DFT results

Al4CdAs2Se4 (space group #21) by r2SCAN+rVV10 → conventional cell volume (22 atoms) 539.2 Å³
ordered Sn0.5Ge0.5TeS (space group #5) by r2SCAN meta-GGA → conventional cell volume 392.8 Å³, number of atoms in the cell 12
Hg4AgPd4 (space group I4/mmm) by r2SCAN meta-GGA → conventional cell volume 322.6 Å³, number of atoms in the cell 18
ZrWS3Se (space group #156) by GFN1-xTB (tight binding) (remark: doubtful: it relaxed to a cell whose proportions differ from the given one's by over 8%) → conventional cell volume (Z = 1) 117.8 Å³